Simulation summary

We ran HSE06 hybrid DFT on rhombohedral InRb2At6O18 [R-3, no. 148] and found that its calculated band-gap energy is 0.0 eV.
When orthorhombic WRb3F8 [Cmc21, no. 36] is calculated with HSE06 hybrid DFT, the calculated band-gap energy is 2.0 eV.
We ran HSE06 hybrid DFT on orthorhombic UGd2S5 [Pnma, no. 62] and found that its calculated band-gap energy is 1.6 eV.
When Ca2Ni3Si2 [C2/m] is calculated with r2SCAN meta-GGA, the calculated band-gap energy is 0.0 eV.
When rhombohedral ordered Mg0.25Hg0.75S [R3m, no. 160] (+1% uniaxial strain along [1-100]) is calculated with HSE06 hybrid DFT, the calculated band-gap energy is 0.9 eV.
We ran HSE06 hybrid DFT on Cu2Se [Pnnm] and found that its calculated band-gap energy is 0.0 eV. As measured, Cu2Se (phase not stated) has a band gap of 1.2 eV (298 K, direct).
We ran HSE06 hybrid DFT on monoclinic US2I2 [C2/m, no. 12] and found that its calculated band-gap energy is 2.6 eV.
When monoclinic Hg3TeS2 [C2, no. 5] is calculated with HSE06 hybrid DFT, the calculated band-gap energy is 1.7 eV.
We ran HSE06 hybrid DFT on tetragonal VAl2O4 [P4122, no. 91] and found that its calculated band-gap energy is 3.2 eV.
We ran HSE06 hybrid DFT on tetragonal MnCaF4 [I41/a, no. 88] and found that its calculated band-gap energy is 6.0 eV.
When Fe3Am(BO3)4 [C2] is calculated with HSE06 hybrid DFT, the calculated band-gap energy is 3.2 eV.
When tetragonal SnCo2Zr2 [P4/mbm, no. 127] is calculated with TPSS, the calculated band-gap energy is 0.0 eV.
We ran HSE06 hybrid DFT on trigonal NiLa6Ge2S14 [P3, no. 143] and found that its calculated band-gap energy is 2.8 eV.
We ran GGA-PBEsol on cubic RuLa3Si [Pm-3m, no. 221] and found that its calculated band-gap energy is 0.0 eV.
We ran r2SCAN meta-GGA on triclinic GaSe2 [P1, no. 1] (+2.4% uniaxial strain along [100]) and found that its calculated band-gap energy is 1.0 eV.
We ran HSE06 hybrid DFT on triclinic C19H15N3O2 [P-1, no. 2] and found that its calculated band-gap energy is 2.6 eV.
When NaNbS3 [R-3] is calculated with vdW-DF-cx, the calculated band-gap energy is 1.3 eV.
When Sr3Al2N4 [Pnna] is calculated with r2SCAN meta-GGA, the calculated band-gap energy is 2.4 eV.
We ran r2SCAN meta-GGA on Rb3BP2 [C2/c] and found that its calculated band-gap energy is 2.1 eV.
When rhombohedral Be2MgS3 [R3m, no. 160] is calculated with HSE06 hybrid DFT, the calculated band-gap energy is 3.5 eV.
When KFe2Al3Si2O10(OH)2 [P1] is calculated with r2SCAN+U, the calculated band-gap energy is 3.3 eV.
When rhombohedral Mn4YSe8 [R-3m, no. 166] is calculated with r2SCAN meta-GGA, the calculated band-gap energy is 0.0 eV.
When BaPdO3 [P63mc] is calculated with LAK, the calculated band-gap energy is 2.0 eV.
We ran r2SCAN+SOC on hexagonal GaZnY [P63mc, no. 186] (at 4 GPa) and found that its calculated band-gap energy is 0.0 eV.
When monoclinic AlNbO4 [C2/m] (+1.5% shear strain between [100] and [010]) is calculated with HSE06 hybrid DFT, the calculated band-gap energy is 5.2 eV.
We ran DFT-LDA on orthorhombic CuNaS [Pnma, no. 62] (on the lattice of AgCuS) and found that its calculated band-gap energy is 0.5 eV.
When WO2 [P42/mnm] is calculated with HSE06 hybrid DFT, the calculated band-gap energy is 0.0 eV.
We ran HSE06 hybrid DFT on triclinic Ti8Zn2CaO19 [P1, no. 1] and found that its calculated band-gap energy is 4.3 eV.
When Sc6CoCu5 [Immm] is calculated with r2SCAN meta-GGA, the calculated band-gap energy is 0.0 eV.
We ran HSE06 hybrid DFT on the (10-11) trigonal PdRh surface [P-3m1, no. 164] (9.1 Å film) and found that its calculated band-gap energy is 0.0 eV.
When rhombohedral AgSb2TeS3 [R-3m, no. 166] is calculated with HSE06 hybrid DFT, the calculated band-gap energy is 0.0 eV.
When monoclinic TcK5O6 [C2/m, no. 12] is calculated with HSE06 hybrid DFT, the calculated band-gap energy is 2.9 eV.